Calculated properties

orthorhombic MnLi2GeO4 (space group Pmn21)
functional: r²SCAN+U
net magnetic moment per f.u.: 0.00 μB

BaScPuO6 (space group P-31c)
functional: r²SCAN+U
net magnetic moment per f.u.: 1.00 μB

orthorhombic Ni3CuO4 (space group Cmmm)
functional: r²SCAN+U
remark: the magnetic order is undecided
net magnetic moment per f.u.: 0.00 μB

trigonal AlPaSi2 (space group P-3m1)
functional: r²SCAN
net magnetic moment per f.u.: 0.00 μB

NaMnBr3 (space group R-3)
functional: r²SCAN+U+rVV10
net magnetic moment per f.u.: 0.00 μB

Cr2TeO6 (space group P42/mnm)
functional: GGA-PBEsol
remark: doubtful: this method may have relaxed the cell to another structure than the given one; other calculations of this phase find no net moment
net magnetic moment per f.u.: 4.12 μB

rhombohedral FeCuO3 (space group R-3)
functional: r²SCAN+U+rVV10
net magnetic moment per f.u.: 3.0 μB

3R-silver nickelate (space group R-3m)
functional: GGA-PBE
net magnetic moment per f.u.: 0.97 μB

Zn2AsP (space group Pca21)
functional: r²SCAN+rVV10
net magnetic moment per f.u.: 0.00 μB

rhombohedral TaInF6 (space group R-3)
functional: r²SCAN
net magnetic moment per f.u.: 0.00 μB

orthorhombic GaTlO2 (space group Ima2)
functional: r²SCAN
net magnetic moment per f.u.: 0.00 μB

NaNbO3 (space group R-3c)
functional: r²SCAN
net magnetic moment per f.u.: 0.00 μB

LaZrO2 (space group P3)
functional: r²SCAN
remark: the magnetic order is undecided
net magnetic moment per f.u.: 0.1 μB

orthorhombic MoY2N4 (space group P212121)
functional: r²SCAN
net magnetic moment per f.u.: 0.00 μB

tetragonal Ta10HfO25 (space group P-4m2)
functional: r²SCAN
remark: the magnetic order is undecided
net magnetic moment per f.u.: 2.78 μB

tetragonal ZnCoTi6 (space group I4/mmm)
functional: HSE03
remark: other calculations of this phase find no net moment
net magnetic moment per f.u.: 1.06 μB